First-principles data

monoclinic Ag1 Br4 Ce1 I1 in C2/m, #12 by r2SCAN+rVV10 -> cell volume per atom 35.9 Å^3/atom